{"formula": "La2CuGa3Al4", "sg": "No. 115", "xc": "r²SCAN", "absorptive part of the interband relative permittivity at 3 eV": 21, "absorptive part of the interband relative permittivity at 5 eV": 8.0}
{"formula": "Ca3Ag2Sn", "sg": "No. 123", "xc": "r²SCAN", "absorptive part of the interband relative permittivity at 3 eV": 7.1, "absorptive part of the interband relative permittivity at 5 eV": 3.6}
{"formula": "BaAgInGe2", "sg": "I-4m2", "xc": "r²SCAN", "absorptive part of the interband relative permittivity at 0.5 eV": 48, "absorptive part of the interband relative permittivity at 0.75 eV": 36, "absorptive part of the interband relative permittivity at 1 eV": 29, "absorptive part of the interband relative permittivity at 1.25 eV": 23, "absorptive part of the interband relative permittivity at 1.5 eV": 19, "absorptive part of the interband relative permittivity at 2 eV": 17}
{"formula": "CaYRu2Si2", "sg": "No. 99", "xc": "r²SCAN", "absorptive part of the interband relative permittivity at 3 eV": 8.9, "absorptive part of the interband relative permittivity at 5 eV": 8.1}
{"formula": "SrCa2LaPd", "sg": "P4/mmm", "xc": "r²SCAN", "absorptive part of the interband relative permittivity at 3 eV": 4.5, "absorptive part of the interband relative permittivity at 5 eV": 3.3}
{"formula": "La8RuRh2", "sg": "No. 12", "xc": "r²SCAN", "absorptive part of the interband relative permittivity at 0.5 eV": 81, "absorptive part of the interband relative permittivity at 0.75 eV": 55, "absorptive part of the interband relative permittivity at 1 eV": 40, "absorptive part of the interband relative permittivity at 1.25 eV": 31, "absorptive part of the interband relative permittivity at 1.5 eV": 27, "absorptive part of the interband relative permittivity at 2 eV": 18}
{"formula": "VNiP2", "sg": "Pnma", "xc": "r²SCAN", "absorptive part of the interband relative permittivity at 0.5 eV": 47, "absorptive part of the interband relative permittivity at 0.75 eV": 33, "absorptive part of the interband relative permittivity at 1 eV": 31, "absorptive part of the interband relative permittivity at 1.25 eV": 27, "absorptive part of the interband relative permittivity at 1.5 eV": 21, "absorptive part of the interband relative permittivity at 2 eV": 18}
{"formula": "Ni8AlGe2", "sg": "No. 12", "xc": "r²SCAN", "absorptive part of the interband relative permittivity at 3 eV": 9.2, "absorptive part of the interband relative permittivity at 5 eV": 8.9}